Simulation summary

## CsCl-type IrY
r²SCAN0 results
spin moment per Ir atom: 0.49 Bohr magnetons